First-principles data

Within r2SCAN+rVV10, triclinic C₁₈H₁₅ClN₂O₂S (space group P-1) is found to have an enthalpy of formation of -0.1 eV atom⁻¹. Within r²SCAN, tetragonal Al₁₅Au₃Cu₂La₅ (space group I4mm) is found to have an enthalpy of formation of -0.6 eV atom⁻¹. hexagonal Ho₂CsTe₃ (space group P6₃/mmc) was studied in r²SCAN, where its enthalpy of formation equals -1.6 eV atom⁻¹. Within r2SCAN+rVV10, Ba7B4Se13 (space group C2/c) is found to have an enthalpy of formation of -1.5 eV atom⁻¹. trigonal TiTaSiC₃ (space group P3m1) was studied in r²SCAN, where its enthalpy of formation equals -0.2 eV atom⁻¹. Within PBEsol+D3(BJ), monoclinic Sr₂As₂O₂Se₃ (space group C2/m) (remark: doubtful: it includes the strain energy of another functional's geometry) is found to have an enthalpy of formation of -1.5 eV atom⁻¹. Within r²SCAN, hexagonal Ti₂ZrN₃ (space group P-6m2) is found to have an enthalpy of formation of -1.8 eV atom⁻¹. orthorhombic V₂SrO₆ (space group Pbcn) was studied in r²SCAN, where its enthalpy of formation equals -2.8 eV atom⁻¹. C2PN3Cl4 (space group Cmcm) was studied in r2SCAN+rVV10, where its enthalpy of formation equals -0.3 eV atom⁻¹. Within r²SCAN, rhombohedral ordered Cd₀.₅Hg₀.₅S (space group R-3m) is found to have an enthalpy of formation of -0.4 eV atom⁻¹. Within r²SCAN, monoclinic Sc₆CO₂N₃ (space group C2/m) is found to have an enthalpy of formation of -2.4 eV atom⁻¹. Within r2SCAN+U, triclinic NiCaP₂O₇ (space group P-1) is found to have an enthalpy of formation of -2.6 eV atom⁻¹. Within r²SCAN, Sn6Ge (space group R-3) is found to have an enthalpy of formation of 0.0 eV atom⁻¹. Within r²SCAN, orthorhombic La₅Ca₅Ge₆ (space group Amm2) is found to have an enthalpy of formation of -0.8 eV atom⁻¹. Within r²SCAN, tetragonal AlW₂B₂ (space group P4/mbm) is found to have an enthalpy of formation of -0.3 eV atom⁻¹. Within PET-MAD-S 1.6 (machine-learned potential), orthorhombic AlZr₂ (space group Cmcm) is found to have an enthalpy of formation of -0.3 eV atom⁻¹. In2Ga2BAs5 (space group Cm) was studied in MACE-MPA-0 (machine-learned potential), where its enthalpy of formation equals -0.1 eV atom⁻¹. LaPd6As (space group P4/mmm) was studied in WC (remark: doubtful: it includes the strain energy of another functional's geometry), where its enthalpy of formation equals -0.4 eV atom⁻¹. LuGa3O6 (space group C2/c) was studied in r2SCAN+rVV10, where its enthalpy of formation equals -2.6 eV atom⁻¹. rhombohedral Zr₂CP (space group R-3m) was studied in DFT-LDA, where its enthalpy of formation equals -1.2 eV atom⁻¹. VCd3 (space group Pm-3m) was studied in DFT-LDA (remark: doubtful: it includes the strain energy of another functional's geometry), where its enthalpy of formation equals 0.3 eV atom⁻¹. Within r²SCAN, monoclinic ScAuAs₂O₇ (space group C2) is found to have an enthalpy of formation of -1.6 eV atom⁻¹. triclinic VAg₂Cs₄PS₈ (space group P1) was studied in r²SCAN, where its enthalpy of formation equals -1.0 eV atom⁻¹. monoclinic ordered Rb₀.₂K₀.₈H (space group C2/m) was studied in r²SCAN, where its enthalpy of formation equals -0.3 eV atom⁻¹.